Formula  Symmetry  Method  Heat of formation [eV/atom]
rhombohedral GaCuPdCa  R3m, #160  r²SCAN  -0.51